Calculated properties

DFT-r2SCAN predicts that AlPt4Ca2Si3 in P-4m2, tetragonal has a field gradient Vzz (Ca) of 1.47 ×10²¹ V/m², a field gradient's asymmetry (Ca) of 0.31, a quadrupole coupling size (Ca) of 1.45 MHz, a highest NQR line (Ca) of 0.308 MHz, a field gradient Vzz (Al) of -1.15 ×10²¹ V/m² and a field gradient's asymmetry (Al) of 0.00. r²SCAN+rVV10 gives AgGdBaSe2S in Cmcm, orthorhombic a field gradient Vzz (S) of -4.18 ×10²¹ V/m², a field gradient's asymmetry (S) of 0.83, a quadrupole coupling size (S) of 7.01 MHz and a highest NQR line (S) of 3.89 MHz. r²SCAN+rVV10 gives Sr8Sb4OF2 in I4/mmm, tetragonal a field gradient Vzz (O) of 4.77 ×10²¹ V/m², a field gradient's asymmetry (O) of 0.00, a quadrupole coupling size (O) of 2.95 MHz, a highest NQR line (O) of 0.885 MHz, a field gradient Vzz (F) of -2.81 ×10²¹ V/m² and a field gradient's asymmetry (F) of 0.00. r²SCAN+rVV10 predicts that GePSe in Pnna, orthorhombic has a field gradient Vzz (P) of -7.53 ×10²¹ V/m², a field gradient's asymmetry (P) of 0.42, a field gradient Vzz (Se) of -36.6 ×10²¹ V/m² and a field gradient's asymmetry (Se) of 0.26. DFT-r2SCAN gives Hf2NbMn in P4/mmm a field gradient Vzz (Hf) of 3.00 ×10²¹ V/m², a field gradient's asymmetry (Hf) of 0.00, a quadrupole coupling size (Hf) of 244 MHz, a highest NQR line (Hf) of 52.4 MHz, a field gradient Vzz (Nb) of 2.70 ×10²¹ V/m² and a field gradient's asymmetry (Nb) of 0.00. r²SCAN+rVV10 gives Ba2InBi3 in Pnma a field gradient Vzz (In) of -4.75 ×10²¹ V/m², a field gradient's asymmetry (In) of 0.79, a quadrupole coupling size (In) of 88.7 MHz and a highest NQR line (In) of 14.0 MHz. DFT-r2SCAN predicts that SnRbF5 in C2/c, monoclinic has a field gradient Vzz (Rb) of -2.02 ×10²¹ V/m², a field gradient's asymmetry (Rb) of 0.60, a quadrupole coupling size (Rb) of 6.54 MHz, a highest NQR line (Rb) of 3.46 MHz, a field gradient Vzz (Sn) of 21.6 ×10²¹ V/m² and a field gradient's asymmetry (Sn) of 0.24. DFT-r2SCAN predicts that Al9Co2Ba in P6/mmm, hexagonal has a field gradient Vzz (Ba) of -0.56 ×10²¹ V/m², a field gradient's asymmetry (Ba) of 0.00, a quadrupole coupling size (Ba) of 3.18 MHz, a highest NQR line (Ba) of 1.59 MHz, a field gradient Vzz (Co) of -2.77 ×10²¹ V/m² and a field gradient's asymmetry (Co) of 0.00. DFT-r2SCAN gives InZrHf2C in P4/mmm, tetragonal a field gradient Vzz (C) of 0.08 ×10²¹ V/m² and a field gradient's asymmetry (C) of 0.00. DFT-r2SCAN gives InAg2La2 in P4/mbm, tetragonal a field gradient Vzz (La) of 0.66 ×10²¹ V/m², a field gradient's asymmetry (La) of 0.11, a quadrupole coupling size (La) of 3.27 MHz, a highest NQR line (La) of 0.699 MHz, a field gradient Vzz (Ag) of 9.62 ×10²¹ V/m² and a field gradient's asymmetry (Ag) of 0.05. r²SCAN+rVV10 gives C4H8CuO6 in P-1 a field gradient Vzz (Cu) of -15.3 ×10²¹ V/m², a field gradient's asymmetry (Cu) of 0.03, a quadrupole coupling size (Cu) of 81.6 MHz and a highest NQR line (Cu) of 40.8 MHz. DFT-r2SCAN predicts that Y6C2O2N in C2/m, monoclinic has a field gradient Vzz (N) of 1.16 ×10²¹ V/m², a field gradient's asymmetry (N) of 0.78, a quadrupole coupling size (N) of 0.573 MHz and a highest NQR line (N) of 0.541 MHz. DFT-r2SCAN predicts that Pt4PdBa2Ge3 in P-4m2, tetragonal has a field gradient Vzz (Ba) of -1.94 ×10²¹ V/m², a field gradient's asymmetry (Ba) of 0.33, a quadrupole coupling size (Ba) of 11.1 MHz, a highest NQR line (Ba) of 5.64 MHz and a field gradient's asymmetry (Pd) of 0.00. DFT-r2SCAN gives GaInZn2O5 in P63/mmc, hexagonal a field gradient Vzz (Zn) of -0.68 ×10²¹ V/m², a field gradient's asymmetry (Zn) of 0.00, a quadrupole coupling size (Zn) of 2.01 MHz, a highest NQR line (Zn) of 0.602 MHz, a field gradient Vzz (In) of 7.33 ×10²¹ V/m² and a field gradient's asymmetry (In) of 0.00. r²SCAN+U gives CoMgFrF6 in Imma, orthorhombic a field gradient Vzz (Fr) of -2.48 ×10²¹ V/m², a field gradient's asymmetry (Fr) of 0.63, a field gradient Vzz (Mg) of -1.50 ×10²¹ V/m², a field gradient's asymmetry (Mg) of 0.01, a quadrupole coupling size (Mg) of 7.24 MHz and a highest NQR line (Mg) of 2.17 MHz. r²SCAN+rVV10 predicts that CdSb6S8I4 in P-1, triclinic has a field gradient Vzz (Cd) of -5.75 ×10²¹ V/m² and a field gradient's asymmetry (Cd) of 0.23.